First-principles data

Formula & Space group & Case & Theory & Result \\
\hline
rhombohedral C60 polymer (C) & R$\bar{3}$m & Sb$_\text{C}$ center & the study of a defect in HSE06 (with r2SCAN+rVV10's lattice and size correction) & donor level below the CBM (HSE06) 1.28 eV; HSE06-calculated depth ΔE of the deepest defect level from the closer of E$_{c}$ and E$_{v}$ 0.07 eV \\
monoclinic PaOI$_{3}$ & C2/m & Zr$_\text{Pa}$ center & the study of a defect in HSE06 (on r2SCAN+rVV10's structures) & donor level below the CBM (HSE06) 1.66 eV; HSE06 defect acceptor level above the VBM 0.37 eV; HSE06-calculated depth ΔE of the deepest defect level from the closer of E$_{c}$ and E$_{v}$ 0.37 eV \\
monoclinic PdSeO$_{3}$ & C2/m & Na$_\text{i}$ center & the study of a defect in HSE06 (in r2SCAN+rVV10's lattice) & donor level below the CBM (HSE06) 0.54 eV; HSE06-calculated depth ΔE of the deepest defect level from the closer of E$_{c}$ and E$_{v}$ 0.54 eV \\
cubic NbSnBaKO$_{6}$ & F$\bar{4}$3m & V$_\text{O}$ center & the study of a defect in HSE06 (with r2SCAN's lattice and size correction) & donor level below the CBM (HSE06) 2.13 eV; HSE06 defect acceptor level above the VBM 4.07 eV; HSE06-calculated depth of the deepest anion vacancy defect level, measured from the nearer of the VBM and CBM 2.13 eV \\
tetragonal LaVO4 & I41/amd & O vacancy & the study of a defect in HSE06 (with r2SCAN's lattice and size correction) & donor level below the CBM (HSE06) 0.99 eV \\
monoclinic Al$_{14}$Ca$_{11}$O$_{32}$ & C2 & Lu$_\text{Ca}$ center & the study of a defect in HSE06 (with r2SCAN's lattice and size correction) & donor level below the CBM (HSE06) 0.26 eV; HSE06-calculated depth ΔE of the deepest defect level from the closer of E$_{c}$ and E$_{v}$ 0.26 eV \\